Calculated properties

Q: What does DFT (r2SCAN) give for intermetallic Mn2FeCoNi [Cmmm, no. 65]?
A: The volume of the unit cell is 247.4 Å³ and the number of formula units Z is 4.

Q: What does DFT (r2SCAN) give for SrCu5 [F-43m]?
A: The volume of the unit cell is 366.2 Å³, the number of atoms in the cell is 24 and the volume per atom is 15.26 Å³.